DFT (PBEsol) gives orthorhombic tantala [Cmmm, #65] (at 6 GPa) an a of 3.811 Å, a cell parameter along the b axis of 12.90 Å, a c of 3.839 Å, a density of 7.775 g/cm³, an average distance from each atom to its closest neighbor of 1.920 Å and a minimum first-shell distance around O of 1.888 Å. In the lab, Ta2O5 (phase not stated) at ambient pressure shows a density of 8.2 g/cm³ (given as specific gravity).
DFT (r2SCAN) predicts that tetragonal Pt9InSn2 intermetallic [P4/mmm, #123] has a shear modulus of 71.7 GPa, a modulus of elasticity of 194 GPa, a Poisson's ratio ν of 0.35, a density of 18 g/cm³, a bulk modulus (K) of 222 GPa and a universal elastic anisotropy (AU) of 0.15.